DFT results

MnSc₂CrO₆ (P2₁/c) / r2SCAN+U / hole mass (along b) 2.7 m_e / hole mass (at 5° from the normal to the bc plane) 4.3 m_e / hole mass (at 5° from c) 8.3 m_e
LaCuAl₃ (I4mm) / r²SCAN / energy of formation -0.51 eV per atom
La₅Se₆ (C2/m) / r2SCAN+rVV10 / shear modulus 30.2 GPa / Young's modulus 77.1 GPa / Poisson ratio 0.28 / density 5.81 g/cm³ / hydrostatic bulk modulus 57.6 GPa / universal anisotropy index 2.1
HfZrV₄ (F4̄3m), Mo-for-Hf substitution (Mo_Hf), 1 of 4 replaced / GGA-PBEsol / lattice constant a 7.199 Å / mean distance from the doped site to its 16 nearest neighbours 2.980 Å / change in volume per atom -1.503 %
ZrN(100) contact to TmNiSb(100) / r2SCAN+rVV10 with HSE06 band edges (remark: this method failed a lab check: a barrier's change between two metals on one substrate; 4f levels left out) / electron barrier 0.00 eV / hole barrier 0.39 eV
SrAl₂Zn₂Ga₂ (R3̄m) / GGA-PBEsol / lowest optical phonon at the zone centre (negative if imaginary) 53.82 cm⁻¹
rock salt LaSe (Fm3̄m) / r2SCAN+rVV10 / unscreened plasma energy of free electrons 5.51 eV / lowest plasmon 11.44 eV / plasmonic quality −ε1/ε2 at 633 nm 0.51 / sunlight absorbed by an opaque piece 43 % / daylight through a 10 nm film 69 % / mean interband ε2 from 800 to 2500 nm 3.4
La₇BBr₁₂ (R3̄) / r2SCAN+rVV10 / energy of formation -1.90 eV per atom
Rb₂SrInSb₂ (Ibam) / r2SCAN+rVV10 / interband ε2 (3 eV) 8.5 / interband ε2 (5 eV) 4.0
TaPt5 (P2/m) / r²SCAN / lattice constant a 3.937 Å / lattice constant b 4.013 Å / lattice constant c 6.223 Å / density 20.58 g/cm³ / mean distance to the nearest neighbour 2.735 Å / mean distance from Ta to its 12 nearest neighbours 2.772 Å
CdBeTe₂ (Cm) / r2SCAN+rVV10 / electron density of states mass 0.43 m_e / effective density of conduction states at 300 K 7e+18 per cm³ / distance to the next conduction band 0.03 eV / hole mass 0.38 m_e / hole density of states mass 0.70 m_e / effective density of valence states at 300 K 1.5e+19 per cm³
Sr₂TiTaO₆ (P4/mmm) / r2SCAN+U / plasma frequency 2.65 eV / rms Fermi velocity 5.07 ×10⁵ m/s / resistivity times mean free path 36.6 ×10⁻¹⁶ Ω m² / lowest plasma frequency 0.09 eV / highest plasma frequency 3.25 eV / resistivity times mean free path along best axis 24.4 ×10⁻¹⁶ Ω m²